Simulation summary

Q: What does DFT-r2SCAN give for Ti2Nb3Re2Cu [R-3m]?
A: The total spin moment per formula unit is 0.00 μB.

Q: What does r2SCAN+rVV10 give for CdTl₂C₆Se₂ [#186]?
A: The total spin moment is 0.00 μB per formula unit.